Computed values

- SnF2 in #40: DD-r²SCANH with spin-orbit coupling excess of the least direct gap over the band gap by DD-r2SCANH 0.06 eV
- CaMnInO4 in #4: r²SCAN+U+rVV10 calculated least direct gap 2.26 eV